Compound	Symmetry	Theory	Result
Cs2S3V	Cmcm	r²SCAN+rVV10	saturation magnetisation μ_0M_s 0.065 T
Ti2CrCoRh2Al2	P-4m2	DFT-r2SCAN	zz component of the Al electric-field-gradient tensor in its principal axis system -0.37 ×10²¹ V/m²; electric field gradient asymmetry η at the aluminum nucleus 0.63; size of the Al NMR quadrupolar coupling CQ 1.33 MHz; highest Al NQR frequency 0.373 MHz